First-principles data

formula  space group  case  functional  median free path (heat carriers) [nm]  median speed (heat carriers) [km/s]  median lifetime (heat carriers) [ps]
Na5InS4  P21/m  at 300 K  DFT (r2SCAN)  8.8  2.3  3.6
La3Y13O24  C2  at 600 K  DFT (r2SCAN)  49  3.2  13